Calculated properties

Q: What does DFT-PBEsol give for AgCu₃Ni₂Sn₂ (C2/m)?
A: The unit cell volume (16 atoms) is 224.2 Å³ and the volume per atom is 14.01 Å³.

Task: estimate the DFT-r2SCAN result for PtAgB2F8 (P-3m1).
Answer: unit-cell volume (Z = 1) 170.5 Å³ and volume per atom 14.21 Å³

Q: What does rVV10 give for Au₂SiTe₃ (Cmc2₁)?
A: The unit-cell volume (Z = 4) is 739.6 Å³.

Q: What does DFT-PBEsol give for Ca₂AgAu₅Ga₄ (Immm)?
A: The unit cell volume is 456.6 Å³, the number of formula units Z is 2 and the volume per atom is 19.02 Å³.

Task: estimate the DFT-r2SCAN result for Th₄Ni₃Rh (P2₁/m).
Answer: unit cell volume 349.3 Å³ and number of formula units Z 2

Q: What does DFT-r2SCAN give for MnFeNi4Si2 (P4/mmm) (remark: doubtful)?
A: The conventional cell volume is 89.30 Å³ and the number of formula units Z is 1.

Q: What does r²SCAN+rVV10 give for Sr₂GeAs₂ (P2₁/c)?
A: The volume of the unit cell (Z = 4) is 548.4 Å³.

Task: estimate the r²SCAN+U result for NaV₂O₅ (Pmn2₁).
Answer: conventional cell volume (Z = 2) 195.4 Å³ and volume per atom 12.21 Å³

Q: What does DFT-r2SCAN give for Sm₂Fe₃Si₅ (P4/mnc)?
A: The cell volume V (40 atoms) is 607.6 Å³ and the volume per atom is 15.19 Å³.

Q: What does DFT-r2SCAN give for Li₆LaPd₂ (P4/mmm)?
A: The unit cell volume is 176.9 Å³ and the number of formula units Z is 1.

Task: estimate the DFT-r2SCAN result for Zr₄NbV₃W₄ (P2/m).
Answer: unit cell volume (12 atoms) 214.9 Å³

Q: What does DFT-PBEsol give for V₂Pd (Cmmm)?
A: The unit cell volume (Z = 4) is 161.9 Å³ and the volume per atom is 13.49 Å³.

Q: What does rSCAN give for CaScTaIr₂ (I4̄m2)?
A: The conventional cell volume is 209.6 Å³ and the number of formula units Z is 2.

Q: What does r²SCAN+D3(BJ) give for TiSn₃S₆Te₂ (P3m1)?
A: The unit cell volume is 290.8 Å³ and the number of formula units Z is 1.

Task: estimate the DFT-r2SCAN result for BaZnOPo (P6₃mc).
Answer: unit cell volume (8 atoms) 217.5 Å³

Q: What does DFT-PBEsol give for Au₂NiIn (Pmmm)?
A: The cell volume is 64.16 Å³, the number of formula units Z is 1 and the volume per atom is 16.04 Å³.

Q: What does r²SCAN+rVV10 give for Bi₂Se₂S (Pnma)?
A: The volume of the conventional unit cell (Z = 4) is 552.0 Å³.

Task: estimate the r²SCAN+U+rVV10 result for Cs2La2Ti3O10 (I4/mmm).
Answer: conventional cell volume 486.9 Å³ and number of atoms in the cell 34

Task: estimate the DFT (LDA) result for cadmium aluminum selenide (CdAl₂Se₄) (I4̄2m).
Answer: conventional cell volume (Z = 2) 344.3 Å³

Q: What does PET-OMat-S (machine-learned potential) give for Al₃Ta₃As₈ (P6̄)?
A: The volume of the unit cell (Z = 1) is 357.7 Å³.

Q: What does WC give for TiAuZn₂ (Fm3̄m)?
A: The conventional cell volume is 239.0 Å³, the number of atoms in the cell is 16 and the volume per atom is 14.94 Å³.

Q: What does BEEF-vdW give for In3GaP4 (I-42m)?
A: The volume of the unit cell is 403.0 Å³ and the number of formula units Z is 2.

Q: What does DFT-PBEsol give for BaHfSn₂O₇ (C2)?
A: The volume of the unit cell (22 atoms) is 343.8 Å³ and the volume per atom is 15.63 Å³.

Q: What does r²SCAN+D3(BJ) give for HfZr₂TiSe₈ (P2/m)?
A: The volume of the unit cell is 294.1 Å³ and the number of formula units Z is 1.

Task: estimate the r²SCAN+U result for Sr₂FeCrO₅ (Ima2).
Answer: cell volume V (Z = 4) 479.9 Å³ and volume per atom 13.33 Å³

Task: estimate the DFT-r2SCAN result for RbReO₃S (P2₁/c).
Answer: unit cell volume 525.6 Å³ and number of formula units Z 4

Q: What does DFT-PBE give for AgCuNiSn (Pm)?
A: The cell volume V (Z = 2) is 128.4 Å³.

Task: estimate the r²SCAN+U result for CoMnB2O5 (P-1).
Answer: unit cell volume 181.6 Å³ and number of atoms in the cell 18

Q: What does PBE+D3(BJ) give for MgF2 (P-3m1)?
A: The unit cell volume is 36.50 Å³ and the number of formula units Z is 1.

Task: estimate the DFT-r2SCAN result for ZrTi₇N₈ (Fm3̄m).
Answer: unit cell volume 629.1 Å³ and number of formula units Z 4

Q: What does DFT-r2SCAN give for CsAsS₂ (R3̄m)?
A: The unit cell volume (hexagonal axes, Z = 3) is 311.6 Å³.

Q: What does DFT-PBE give for AlTaO4 (P2/c)?
A: The conventional cell volume (Z = 2) is 124.0 Å³ and the volume per atom is 10.34 Å³.